Simulation summary

crystal, symmetry, case, experimental value, method, remark, work function [eV]
hexagonal ScAl₃, No. 194, "(101̄1) face, 2 Al termination above ScAl₃", -, r2SCAN, -, 4.35
hcp Ru, P63/mmc, "(10-11) surface, ending in Ru over Ru", "Ru (hexagonal close packed, P63/mmc): work function 4.71 eV", r2SCAN, -, 4.95
tetragonal Nb₅Ga₃, No. 140, "(1 0 1) face, 9.0 Å film", -, r2SCAN, -, 4.06
hexagonal MnCoGe, No. 194, "(101̄0) face, 3.5 Å film", -, HISS, doubtful, 4.60
RhNi2Te6, P-31m, "(11-20) surface, 6.7 Å film", -, optPBE-vdW, -, 5.08
Fe3Al2Si4, Cmcm, "(110) surface, no spin", -, r2SCAN, -, 4.68
tetragonal Ta₄MoC₄, No. 87, (0 0 1) face, -, r2SCAN, -, 3.72
hexagonal Ti₅Sb₃, No. 193, (112̄2) face, -, r2SCAN, -, 3.90
tetragonal Pd₄P, No. 88, "(0 0 1) face, 8.3 Å film", -, r2SCAN+SOC, -, 4.50
hexagonal YHf₂, No. 191, (101̄1) face, -, r2SCAN, -, 3.62
tetragonal Fe₂Be, No. 140, (2 1 1) face, -, r2SCAN, -, 4.56
La2Ni3Ge5, Ibam, "(021) surface, no spin", -, r2SCAN, -, 3.89
YRu2GeSi, -, "(100) film, about 8 Å thick", -, SOGGA, -, 4.41
EuIrAl4Si2, P4/mmm, "(100) surface, ending in EuIrAl2 over Al2Si2", -, r2SCAN, -, 4.00
Au2NbVS4, P-6m2, "(10-11) surface, ending in half a plane of S over S and V", -, r2SCAN, -, 4.68
cubic HfRuIrGa, No. 216, "(1 1 1) face, Ru termination above Hf", -, r2SCAN, -, 4.11
VW2Al, Ama2, "(111) surface, ending in half a plane of Al over VW", -, r2SCAN, -, 4.53
La5B2N6, C2/m, "(010) surface, ending in La5B2N6 over La5B2N6", -, r2SCAN, -, 2.54
hexagonal MnGe, No. 194, (112̄3) face, -, r2SCAN, -, 4.27
Fe3Pd5, Cmmm, (221) surface, -, r2SCAN, -, 4.72
CrB-type HfAl, Cmcm, "(010) surface, ending in Al over Hf", -, r2SCAN, -, 4.67
rhombohedral Sc₄RuCu₂Ga, No. 166, "(0001) face, Cu termination above Sc", -, r2SCAN, -, 3.65
WMo2Cr, P4mm, "(110) surface, 6.5 Å film", -, PBEsol, -, 4.82
cubic TiTaFeCo, No. 216, "(1 1 0) face, 8.4 Å film", -, r2SCAN, doubtful, 4.36
orthorhombic Mg₄La₂IrRh, No. 38, "(0 1 0) face, 4.1 Å film", -, r2SCAN, -, 3.04
tetragonal Ti₂NbZn₃, No. 123, "(1 1 0) face, 4.0 Å film", -, LDA, -, 4.15
orthorhombic Sc₂Mg₃Ni₂, No. 65, "(0 1 0) face, no spin", -, r2SCAN, -, 3.65
CoPdNi3, Cm, "(010) surface, 3.8 Å film", -, r2SCAN, -, 4.38
Y2RhSi3, P63/mmc, "(0001) surface, ending in Rh over 6 Si", -, r2SCAN, -, 5.21
orthorhombic Rb₃Au₇, No. 65, (1 1 0) face, -, r2SCAN, -, 2.57
Rh2TiAl, I4/mmm, "(001) surface, ending in 2 Rh over TiAl", -, r2SCAN, -, 4.65
monoclinic TiW, No. 11, "(0 1 0) face, TiW termination above TiW", -, r2SCAN, -, 4.58